Computed values

[r2SCAN+rVV10] In3AgSb2Te2 (space group No. 115), at 600 K: lattice thermal conductivity (a) = 1.2 W/(m K), lattice thermal conductivity (b) = 1.2 W/(m K), lattice thermal conductivity (c) = 0.79 W/(m K)
[r2SCAN+U] Ba3Fe2WO9 (space group P63mc), at 300 K: lattice thermal conductivity (a) = 2.8 W/(m K), lattice thermal conductivity (b) = 2.8 W/(m K), lattice thermal conductivity (c) = 2.7 W/(m K)
[r2SCAN+rVV10] AuAsSe (space group No. 8), at 300 K (remark: metallic, and in good metals electrons carry most of the heat; the lattice part leaves out scattering by electrons, so may be too high): lattice thermal conductivity (a) = 1.9 W/(m K), lattice thermal conductivity (b) = 21 W/(m K), lattice thermal conductivity (c) = 8.4 W/(m K)
[r2SCAN+rVV10] SmRbTe2 (space group No. 166), at 300 K: lattice thermal conductivity (a) = 2.9 W/(m K), lattice thermal conductivity (b) = 2.9 W/(m K), lattice thermal conductivity (c) = 2.0 W/(m K)
[r2SCAN+rVV10] CuPt3O8 (space group R-3m), at 600 K (remark: metallic, and in good metals electrons carry most of the heat; the lattice part leaves out scattering by electrons, so may be too high): lattice thermal conductivity (a) = 26 W/(m K), lattice thermal conductivity (b) = 26 W/(m K), lattice thermal conductivity (c) = 2.2 W/(m K)
[r²SCAN] InScO3 (space group No. 148), at 600 K: lattice thermal conductivity (a) = 5.5 W/(m K), lattice thermal conductivity (b) = 5.5 W/(m K), lattice thermal conductivity (c) = 5.1 W/(m K)
[r²SCAN] Sc2MgO4 (space group No. 227), at 600 K: lattice thermal conductivity = 10 W/(m K), isotopically pure lattice thermal conductivity = 10 W/(m K), lattice thermal conductivity in 100 nm grains = 6.7 W/(m K), lattice thermal diffusivity = 3.2 mm²/s, isochoric heat capacity = 3.21 MJ/(m³ K), heat capacity weighted anharmonic linewidth percent of frequency = 2.7
[r²SCAN] ZnO (space group P63mc), at 300 K: lattice thermal conductivity = 32 W/(m K), isotopically pure lattice thermal conductivity = 35 W/(m K), lattice thermal conductivity in 100 nm grains = 17 W/(m K), lattice thermal diffusivity = 11 mm²/s, isochoric heat capacity = 2.81 MJ/(m³ K), heat capacity weighted anharmonic linewidth percent of frequency = 0.73 [measured: ZnO (wurtzite, P63mc): thermal conductivity 0.54 W/(cm K) (300 K)]